Calculated properties

Calculations on Ge2Sb2Se5 in P-3m1, no. 164 with r2SCAN+rVV10 yield an energy above hull of 65 meV/atom, a cohesive energy of 3.23 eV/atom, a states at Fermi level of 0.09 per eV per atom, an unenhanced Sommerfeld coefficient of 1.89 mJ/(mol K²), a density of 5.69 g/cm³ and a formation energy with spin-orbit coupling of -0.199 eV/atom.

With PBEsol+DMFT, we obtain for CoCu2 in P2/m, no. 10 an electronic heat capacity coefficient γ of 41.10 mJ/(mol K²).

With DFT-r2SCAN, we obtain for NbWMo3 in C2/m, no. 12 an energy above hull of 35 meV/atom, a cohesive energy of 6.31 eV/atom, a states at Fermi level of 0.47 per eV per atom, an unenhanced Sommerfeld coefficient of 5.55 mJ/(mol K²), a density of 11.64 g/cm³ and a formation energy with spin-orbit coupling of -0.046 eV/atom.

With DFT-r2SCAN, we obtain for Li2MgPd2In2 in R-3m an energy above hull of 0.0 meV/atom, a cohesive energy of 3.13 eV/atom, a states at Fermi level of 0.28 per eV per atom, an unenhanced Sommerfeld coefficient of 4.55 mJ/(mol K²) and a density of 6.70 g/cm³.